First-principles data

formula; space group; functional; result
Hf3Rh4; R-3; r²SCAN; "energy above hull 11 meV/atom; cohesive energy 6.77 eV/atom; states at Fermi level 0.59 per eV per atom; unenhanced Sommerfeld coefficient 9.66 mJ/(mol K²); density 13.51 g/cm³; formation energy with spin-orbit coupling -0.941 eV/atom"
Pt7Bi; Fm-3m; r²SCAN; "energy above hull 70 meV/atom; cohesive energy 5.26 eV/atom; states at Fermi level 1.20 per eV per atom; unenhanced Sommerfeld coefficient 22.56 mJ/(mol K²); density 19.97 g/cm³; formation energy with spin-orbit coupling 0.061 eV/atom"
Ca5Pt2In; I4/mcm; r²SCAN; "energy above hull 0.0 meV/atom; cohesive energy 3.81 eV/atom; states at Fermi level 0.29 per eV per atom; unenhanced Sommerfeld coefficient 5.36 mJ/(mol K²); density 5.28 g/cm³; formation energy with spin-orbit coupling -0.764 eV/atom"
LaBN; Cmcm; r²SCAN; "energy above hull 65 meV/atom; cohesive energy 6.19 eV/atom; states at Fermi level 0.27 per eV per atom; unenhanced Sommerfeld coefficient 1.92 mJ/(mol K²); density 6.33 g/cm³"
Ho2Mn12P7; P-6; r²SCAN; "energy above hull 0.0 meV/atom; states at Fermi level 0.54 per eV per atom; unenhanced Sommerfeld coefficient 26.7 mJ/(mol K²); density 6.81 g/cm³; net moment without 4f moments 0.00 μB per formula unit"
Hf4NbZn5; P4/mmm; r²SCAN; "energy above hull 60 meV/atom; cohesive energy 4.10 eV/atom; states at Fermi level 0.22 per eV per atom; unenhanced Sommerfeld coefficient 5.2 mJ/(mol K²); density 10.87 g/cm³; formation energy with spin-orbit coupling -0.176 eV/atom"
RbCeCu2P2; P-3m1; r²SCAN; "energy above hull 0.0 meV/atom; cohesive energy 4.03 eV/atom; states at Fermi level 0.28 per eV per atom; unenhanced Sommerfeld coefficient 3.96 mJ/(mol K²); density 5.24 g/cm³"
Mg2Pd3Sn; R-3m; r²SCAN; "energy above hull 150 meV/atom; cohesive energy 3.71 eV/atom; states at Fermi level 0.20 per eV per atom; unenhanced Sommerfeld coefficient 2.82 mJ/(mol K²); density 7.44 g/cm³; formation energy with spin-orbit coupling -0.542 eV/atom"